cubic CsCdCl3 (space group No. 221)
functional: PBEsol
volume of the conventional unit cell (5 atoms): 141.3 Å³
volume per atom: 28.26 Å³

ErBe13 (space group Fm-3c)
functional: r2SCAN
cell volume V (Z = 8): 1046 Å³

tetragonal CaPt2Ga2 (space group No. 139)
functional: PET-OMat-S (machine-learned potential)
cell volume V: 196.5 Å³
number of atoms in the cell: 10
volume per atom: 19.65 Å³

CsRbLi2Zn2O4 (space group C222)
functional: r²SCAN+D3(BJ)-ATM
cell volume: 288.5 Å³
number of formula units Z: 2

tetragonal Hf2Cu2PbSiAs2 (space group No. 115)
functional: mBEEF
unit cell volume: 134.1 Å³
number of formula units Z: 1

orthorhombic HfZrSn2O8 (space group No. 25)
functional: MACE-MPA-0 (machine-learned potential)
conventional cell volume: 254.4 Å³
number of formula units Z: 1

orthorhombic MnFeNi2 (space group No. 47)
functional: PBEsol
unit-cell volume: 43.62 Å³
number of atoms in the cell: 4

triclinic Hg3AsPCl2 (space group No. 1)
functional: r²SCAN+D3(BJ)
unit cell volume: 193.5 Å³
number of formula units Z: 1